DFT results

Al3InN4 (P-43m) by DFT-PBEsol → unit cell volume (8 atoms) 92.66 Å³
tetragonal BeCu$_{2}$Br$_{4}$ (I$\bar{4}$2m, #121) by DFT-HSE06 → volume of the unit cell (14 atoms) 347.4 Å³
monoclinic Na$_{2}$Ge$_{3}$P$_{3}$ (C2/m, #12) by DFT-r2SCAN → conventional cell volume 723.2 Å³, number of formula units Z 4
trigonal SnHf$_{3}$O$_{8}$ (P3m1, #156) by MACE-MPA-0+D3(BJ) (machine-learned potential) → unit-cell volume 362.0 Å³, number of formula units Z 1
monoclinic Os$_{2}$Ga$_{5}$Si (C2/m, #12) by revTPSS → unit-cell volume 549.4 Å³, number of formula units Z 4
trigonal FeNiAsBr (P3m1, #156) by DFT-PBEsol → unit cell volume (Z = 1) 63.96 Å³
triclinic Ca$_{3}$Fe$_{12}$CrTi$_{16}$O$_{48}$ (P1, #1) by r2SCAN+U → conventional cell volume 837.6 Å³, number of formula units Z 1, volume per atom 10.47 Å³
monoclinic RuRhAl$_{2}$ (P2/m, #10) by DFT-r2SCAN → volume of the unit cell 158.4 Å³, number of atoms in the cell 12, volume per atom 13.20 Å³
1T-PdSe$_{2}$ by PET-MAD-S 1.6 (machine-learned potential) → volume of the conventional unit cell (Z = 1) 60.72 Å³, volume per atom 20.24 Å³
Cs3Au2N3 (C2/m) by DFT-r2SCAN → volume of the conventional unit cell 479.5 Å³, number of formula units Z 2
tetragonal MnFeNi$_{4}$Ga$_{2}$ (P4/mmm, #123) by DFT-r2SCAN → conventional cell volume 94.62 Å³, number of atoms in the cell 8, volume per atom 11.83 Å³
trigonal Cd$_{2}$SSe (P3m1, #156) by DFT (LDA) → cell volume V 102.2 Å³, number of atoms in the cell 4